DFT results

Crystal & Space group & Method & Result \\
\hline
Ag1 Cu2 Fe1 & I$\bar{4}$m2, No. 119 & PBEsol & unit cell volume (Z = 2) 102.8 Å³ \\
B2 C4 Cs1 N1 & Amm2, No. 38 & r²SCAN & unit cell volume (Z = 8) 946.6 Å³ \\
KHgSbSe3 & P21/m & r2SCAN+rVV10 & unit cell volume (Z = 2) 359.5 Å³ \\
C6 Ta5 W1 & Cmmm, No. 65 & WC & unit cell volume 261.2 Å³; number of atoms in the cell 24 \\
NaAgO2 & P21/c & r²SCAN & unit cell volume 103.4 Å³; number of atoms in the cell 8 \\
Ti5TaPt6 & Cmmm & PET-OMat-S (machine-learned potential) & unit cell volume (Z = 2) 376.1 Å³ \\
ordered InTe$_{0.5}$S$_{2.5}$ & P3m1, No. 156 & r2SCAN+rVV10 & unit cell volume (8 atoms) 194.9 Å³ \\
Al1 In2 & P$\bar{3}$, No. 147 & r²SCAN & unit cell volume 1668 Å³; number of atoms in the cell 72; volume per atom 23.16 Å³ \\
Au1 Ga1 S2 & R$\bar{3}$m, No. 166 & LDA & unit cell volume (hexagonal axes, 12 atoms) 233.4 Å³ \\
GeSi & P63mc & HSE06 & unit cell volume 170.9 Å³; number of formula units Z 4 \\
As1 Cs1 S2 & C2/m, No. 12 & HSE06 & unit cell volume (16 atoms) 553.1 Å³; volume per atom 34.57 Å³ \\
lanthanum monosilicide (LaSi) & Cmcm, No. 63 & r²SCAN & unit cell volume (Z = 4) 207.1 Å³ \\